First-principles data

r²SCAN run on HfZrFeCu in F-43m finished: Hf 5d contribution to N(EF) in states per eV per Hf atom = 0.73, Zr 4d contribution to N(EF) in states per eV per Zr atom = 0.72, Fe 3d contribution to N(EF) in states per eV per Fe atom = 0.58, Cu 3d contribution to N(EF) in states per eV per Cu atom = 0.17
r²SCAN run on antiperovskite Pr3AlC finished: Pr 5d contribution to N(EF) in states per eV per Pr atom = 0.32, Al 3p contribution to N(EF) in states per eV per Al atom = 0.48, C 2p contribution to N(EF) in states per eV per C atom = 0.44
r²SCAN run on Ca6ZnIn in I4/mmm finished: Ca 3d contribution to N(EF) in states per eV per Ca atom = 0.50, Zn 3d contribution to N(EF) in states per eV per Zn atom = 0.006, In 5s contribution to N(EF) in states per eV per In atom = 0.032, In 5p contribution to N(EF) in states per eV per In atom = 0.59
r²SCAN run on Y6Mg5Ga in Cmmm finished: Y 4d contribution to N(EF) in states per eV per Y atom = 1.58, Ga 4s contribution to N(EF) in states per eV per Ga atom = 0.018, Ga 4p contribution to N(EF) in states per eV per Ga atom = 0.31
r²SCAN run on Mg5Pd4Sn in P4/mmm finished: Pd 4d contribution to N(EF) in states per eV per Pd atom = 0.17, Sn 5s contribution to N(EF) in states per eV per Sn atom = 0.085, Sn 5p contribution to N(EF) in states per eV per Sn atom = 0.41
r²SCAN run on Nb2W6Mo3 in C2/m finished: Nb 4d contribution to N(EF) in states per eV per Nb atom = 0.41, W 5d contribution to N(EF) in states per eV per W atom = 0.35, Mo 4d contribution to N(EF) in states per eV per Mo atom = 0.38
r²SCAN run on TaZn16 in Cmcm finished: Ta 5d contribution to N(EF) in states per eV per Ta atom = 0.85, Zn 3d contribution to N(EF) in states per eV per Zn atom = 0.006
r²SCAN run on CaFeIrP2 in I-4m2 finished: Ca 3d contribution to N(EF) in states per eV per Ca atom = 0.26, Fe 3d contribution to N(EF) in states per eV per Fe atom = 1.25, Ir 5d contribution to N(EF) in states per eV per Ir atom = 0.53, P 3p contribution to N(EF) in states per eV per P atom = 0.21
r²SCAN run on Ba3YTi2O9 in P-3m1 finished: Ba 5d contribution to N(EF) in states per eV per Ba atom = 0.036, Y 4d contribution to N(EF) in states per eV per Y atom = 0.007, Ti 3d contribution to N(EF) in states per eV per Ti atom = 0.008, O 2p contribution to N(EF) in states per eV per O atom = 0.53
r²SCAN run on Hf3Sn in P63/mmc finished: Hf 5d contribution to N(EF) in states per eV per Hf atom = 0.79, Sn 5s contribution to N(EF) in states per eV per Sn atom = 0.008, Sn 5p contribution to N(EF) in states per eV per Sn atom = 0.18
r²SCAN run on YFe2Al10 in Cmcm finished: Y 4d contribution to N(EF) in states per eV per Y atom = 0.34, Fe 3d contribution to N(EF) in states per eV per Fe atom = 0.68, Al 3p contribution to N(EF) in states per eV per Al atom = 0.14
r²SCAN run on ZrFeZn4 in F-43m finished: Zr 4d contribution to N(EF) in states per eV per Zr atom = 0.80, Fe 3d contribution to N(EF) in states per eV per Fe atom = 0.65, Zn 3d contribution to N(EF) in states per eV per Zn atom = 0.010